Computed values

Task: estimate the r2SCAN meta-GGA result for tetragonal manganese nickel germanide (MnNi15Ge4) in P4/mmm.
Answer: magnetic moment at the Mn site 3.60 Bohr magnetons

Q: What does r2SCAN meta-GGA give for cubic strontium silver palladium oxide (SrAg3Pd4O12) in Im-3?
A: The magnetic moment at the Pd site is 0.08 Bohr magnetons.

Q: What does r²SCAN+U give for Cr2MoSiO6 in P1?
A: The magnetic moment at the Mo site is -1.61 Bohr magnetons.

Task: estimate the r²SCAN+U+rVV10 result for monoclinic Co(BF4)2 in C2/c.
Answer: magnetic moment at the Co site 2.63 Bohr magnetons

Task: estimate the r2SCAN meta-GGA result for hexagonal hafnium iron carbide (HfFeC) in P-62m.
Answer: magnetic moment at the Hf site -0.03 Bohr magnetons

Q: What does r²SCAN+rVV10 give for orthorhombic Sr2MnSbSe5 in Cmc2_1?
A: The magnetic moment at the Mn site is 3.88 Bohr magnetons.

Q: What does r²SCAN+U give for tetragonal copper zinc nickel fluoride (CuZnNiF6) in P4_2nm?
A: The magnetic moment at the Cu site is -0.82 Bohr magnetons and the magnetic moment at the Ni site is 1.74 Bohr magnetons.

Q: What does r²SCAN+rVV10 give for rhombohedral potassium copper chloride (KCu6Cl12) in R-3?
A: The magnetic moment at the Cu site is 0.51 Bohr magnetons.

Q: What does r2SCAN meta-GGA give for monoclinic Sr-Mg-Ga compound Sr8Mg2Ga in C2/m?
A: The magnetic moment at the Mg site is 0.18 Bohr magnetons and the magnetic moment at the Ga site is 0.27 Bohr magnetons.

Task: estimate the r²SCAN+rVV10 result for orthorhombic potassium copper chloride (KCu2Cl4) in Fddd.
Answer: magnetic moment at the Cu site 0.34 Bohr magnetons and magnetic moment at the Cl site 0.07 Bohr magnetons

Task: estimate the r2SCAN meta-GGA result for hexagonal uranium vanadium antimonide (U3VSb5) in P6_3/mcm.
Answer: magnetic moment at the U site 2.48 Bohr magnetons and magnetic moment at the V site 2.24 Bohr magnetons

Q: What does r²SCAN+U+rVV10 give for NaTl3Mn2Br9 in P-3m1?
A: The magnetic moment at the Mn site is 4.28 Bohr magnetons.

Q: What does r2SCAN meta-GGA give for La12InSi5 in Immm?
A: The magnetic moment at the In site is -0.04 Bohr magnetons.

Q: What does r²SCAN+U give for tetragonal sodium cerium fluoride (NaCeF4) in I4_1/amd?
A: The magnetic moment at the Ce site is 0.95 Bohr magnetons.

Task: estimate the r2SCAN meta-GGA result for tetragonal Mn5SiB2 in I4/mcm.
Answer: magnetic moment at the Si site -0.16 Bohr magnetons and magnetic moment at the B site -0.16 Bohr magnetons

Q: What does r2SCAN meta-GGA give for hexagonal Gd-Mg-Cu compound GdMgCu in P-62m?
A: The magnetic moment at the Gd site is 7.28 Bohr magnetons and the magnetic moment at the Mg site is 0.03 Bohr magnetons.

Task: estimate the r²SCAN+rVV10 result for orthorhombic thallium gold plutonium selenide (TlAuPuSe3) in Cmcm.
Answer: magnetic moment at the Au site -0.08 Bohr magnetons and magnetic moment at the Pu site 4.31 Bohr magnetons

Q: What does r2SCAN meta-GGA give for Ca4PuZr3N8 in R-3m?
A: The magnetic moment at the Pu site is 3.56 Bohr magnetons.

Task: estimate the r2SCAN meta-GGA result for rhombohedral plutonium americium oxide (PuAm6O12) in R-3.
Answer: magnetic moment at the Pu site 3.21 Bohr magnetons and magnetic moment at the Am site 5.20 Bohr magnetons

Q: What does r²SCAN+U+rVV10 give for triclinic indium tin vanadium chloride (InSn2VCl8) in P-1?
A: The magnetic moment at the V site is 1.75 Bohr magnetons.

Task: estimate the r2SCAN meta-GGA result for cubic Ta-Fe-Al compound TaFe4Al in F-43m.
Answer: magnetic moment at the Ta site -0.71 Bohr magnetons, magnetic moment at the Fe site 2.29 Bohr magnetons and magnetic moment at the Al site -0.10 Bohr magnetons

Task: estimate the r2SCAN meta-GGA result for Li3Cr2TiSe6 in C2/m.
Answer: magnetic moment at the Cr site 2.98 Bohr magnetons and magnetic moment at the Ti site 0.83 Bohr magnetons

Task: estimate the r2SCAN meta-GGA result for hexagonal V-Rh-Pt compound V2Rh3Pt3 in P-6m2.
Answer: magnetic moment at the Rh site -0.23 Bohr magnetons and magnetic moment at the Pt site -0.09 Bohr magnetons

Task: estimate the r²SCAN+U result for rhombohedral lithium chromium technetium oxide (Li2CrTc3O8) in R3m.
Answer: magnetic moment at the Cr site 2.46 Bohr magnetons and magnetic moment at the Tc site 0.44 Bohr magnetons

Task: estimate the r2SCAN meta-GGA result for tetragonal La-Fe-Zn compound La4FeZn3 in P4/mmm.
Answer: magnetic moment at the Fe site 3.00 Bohr magnetons

Task: estimate the r2SCAN meta-GGA result for monoclinic rubidium europium molybdenum oxide (Rb5EuMo4O16) in P2/m.
Answer: magnetic moment at the Eu site 5.96 Bohr magnetons

Q: What does r²SCAN+U give for monoclinic thallium manganese oxide (TlMn3O8) in C2/m?
A: The magnetic moment at the Tl site is -0.04 Bohr magnetons.

Task: estimate the r²SCAN+U result for GaUCl5 in C2/c.
Answer: magnetic moment at the U site 1.87 Bohr magnetons

Q: What does r²SCAN+U give for tetragonal hafnium vanadium oxide (HfVO4) in I4_1md?
A: The magnetic moment at the V site is 0.83 Bohr magnetons.

Task: estimate the r2SCAN meta-GGA result for orthorhombic Ni-Pd-Ag compound NiPd4Ag2 in Cmmm.
Answer: magnetic moment at the Ni site 1.12 Bohr magnetons

Q: What does r2SCAN meta-GGA give for monoclinic plutonium titanium fluoride (PuTiF7) in P2_1?
A: The magnetic moment at the Pu site is 4.33 Bohr magnetons and the magnetic moment at the Ti site is 0.06 Bohr magnetons.

Task: estimate the r²SCAN+U result for NiIrF6 in P-31c.
Answer: magnetic moment at the Ni site 1.76 Bohr magnetons, magnetic moment at the Ir site 0.53 Bohr magnetons and magnetic moment at the F site 0.06 Bohr magnetons